Bi$_4$Te$_5$S (space group Cm, #8), at 300 K / r2SCAN+rVV10 / frequency below which heat is carried in 100 nm grains (50%): 26 cm-1 / frequency below which heat is carried in 100 nm grains (90%): 86 cm-1
Ba3Si6O9N4 (space group P3), at 300 K / r²SCAN / frequency below which heat is carried in 100 nm grains (50%): 63 cm-1 / frequency below which heat is carried in 100 nm grains (90%): 450 cm-1
Mn$_2$SnS$_4$ (space group Cmmm, #65), at 300 K / r²SCAN / frequency below which heat is carried in 100 nm grains (50%): 68 cm-1 / frequency below which heat is carried in 100 nm grains (90%): 206 cm-1
MnSc$_2$O$_4$ (space group Fd$\bar{3}$m, #227), at 300 K / r2SCAN+U / frequency below which heat is carried in 100 nm grains (50%): 103 cm-1 / frequency below which heat is carried in 100 nm grains (90%): 251 cm-1
RbVF$_4$·2H$_2$O (space group C2/c, #15), at 300 K / r2SCAN+U / frequency below which heat is carried in 100 nm grains (50%): 57 cm-1 / frequency below which heat is carried in 100 nm grains (90%): 329 cm-1
SrCo$_2$(AsO$_4$)$_2$ (space group R$\bar{3}$, #148), at 300 K / r2SCAN+U / frequency below which heat is carried in 100 nm grains (50%): 142 cm-1 / frequency below which heat is carried in 100 nm grains (90%): 381 cm-1
Cu$_2$Si$_2$AsP$_3$ (space group C2, #5), at 600 K / r²SCAN / frequency below which heat is carried in 100 nm grains (50%): 64 cm-1 / frequency below which heat is carried in 100 nm grains (90%): 143 cm-1
MnAs$_2$O$_4$ (space group P4$_2$/mbc, #135), at 300 K / r2SCAN+U / frequency below which heat is carried in 100 nm grains (50%): 61 cm-1 / frequency below which heat is carried in 100 nm grains (90%): 283 cm-1